Calculations on triclinic Tl3Fe2I8 (No. 1) with r²SCAN+U+rVV10 yield a largest spin moment within a sphere of 3.80 μB. Calculations on cubic CsUO3 (No. 221) with r²SCAN+U yield a largest spin moment within a sphere of 0.96 μB.